Task: estimate the DFT (r2SCAN) result for K₄NaU₃O₁₂ (Im3̄m).
Answer: N(EF) 0.52 per eV per atom

Q: What does DFT (r2SCAN) give for CuCoS4 (P2/m)?
A: The N(EF) is 0.40 per eV per atom.

Q: What does DFT (r2SCAN) give for LiRh₃Si₂ (P3̄m1)?
A: The N(EF) is 0.25 per eV per atom.

Task: estimate the DFT (r2SCAN) result for Ti₄VIn₃ (P4/mmm).
Answer: N(EF) 0.65 per eV per atom

Q: What does DFT (r2SCAN) give for YPtGeSi (Cmcm)?
A: The N(EF) is 0.26 per eV per atom.

Task: estimate the DFT (r2SCAN) result for AgAuF (P3m1).
Answer: N(EF) 0.12 per eV per atom

Task: estimate the r²SCAN+rVV10 result for Sr₂LaN₂ (R3̄m).
Answer: N(EF) 0.17 per eV per atom

Q: What does DFT (r2SCAN) give for CaAu₈Sn₃ (R3m)?
A: The N(EF) is 0.28 per eV per atom.

Task: estimate the DFT (r2SCAN) result for CaMg₁₄Hf (P4/mmm).
Answer: N(EF) 0.48 per eV per atom

Q: What does DFT (r2SCAN) give for Sr2PtSn (P21/m)?
A: The N(EF) is 0.23 per eV per atom.

Task: estimate the r²SCAN+rVV10 result for AgCu₂TeSe₄ (I4̄2m).
Answer: N(EF) 0.63 per eV per atom

Task: estimate the r²SCAN+U result for AgCd₂CoF₈ (Cmmm).
Answer: N(EF) 0.10 per eV per atom

Q: What does DFT (r2SCAN) give for CaLa₅In₆ (Cmmm)?
A: The N(EF) is 0.52 per eV per atom.

Task: estimate the DFT (r2SCAN) result for Mg₂Ru₂In (Cmmm).
Answer: N(EF) 0.35 per eV per atom

Task: estimate the DFT (r2SCAN) result for TiCu₂Zn₃ (P4/mmm).
Answer: N(EF) 0.32 per eV per atom

Task: estimate the DFT (r2SCAN) result for Sr₃Zn₃In (Cmcm).
Answer: N(EF) 0.45 per eV per atom

Task: estimate the DFT (r2SCAN) result for CeRuAsO (P4/nmm).
Answer: N(EF) 0.60 per eV per atom

Task: estimate the r²SCAN+U+rVV10 result for Cs₂CrBr₆ (Fm3̄m).
Answer: N(EF) 1.05 per eV per atom

Q: What does DFT (r2SCAN) give for Cu₅AuGa₂ (I4/mmm)?
A: The N(EF) is 0.29 per eV per atom.

Q: What does DFT (r2SCAN) give for BaAg₅ (F4̄3m)?
A: The N(EF) is 0.66 per eV per atom.

Q: What does DFT (r2SCAN) give for CaAg2Ga2 (P4/nmm)?
A: The N(EF) is 0.44 per eV per atom.

Q: What does DFT (r2SCAN) give for MnZnAl₂ (I4̄m2)?
A: The N(EF) is 0.27 per eV per atom.

Q: What does DFT (r2SCAN) give for Ba2Pt4Ge3Sb (P-4m2)?
A: The N(EF) is 0.51 per eV per atom.

Task: estimate the r²SCAN+rVV10 result for InZrTe₂ (P3̄m1).
Answer: N(EF) 0.40 per eV per atom

Q: What does DFT (r2SCAN) give for Mn₂CoIr (I4̄m2)?
A: The N(EF) is 0.65 per eV per atom.

Task: estimate the DFT (r2SCAN) result for Ca4RhAg (C2/c).
Answer: N(EF) 0.55 per eV per atom

Task: estimate the r²SCAN+U result for La₂CoO₅ (Pnma).
Answer: N(EF) 0.22 per eV per atom

Task: estimate the DFT (r2SCAN) result for La₂RhAu₃Ga₄ (P4̄m2).
Answer: N(EF) 0.54 per eV per atom

Q: What does r²SCAN+rVV10 give for Ba₅O₄ (I4/m)?
A: The N(EF) is 0.31 per eV per atom.

Task: estimate the DFT (r2SCAN) result for BaZn₂AlSn (I4mm).
Answer: N(EF) 0.34 per eV per atom

Task: estimate the DFT (r2SCAN) result for Sc₂Ru₅GeB₂ (P4/mbm).
Answer: N(EF) 0.75 per eV per atom

Task: estimate the DFT (r2SCAN) result for Sr₂Au₆ZnGe (C2/m).
Answer: N(EF) 0.31 per eV per atom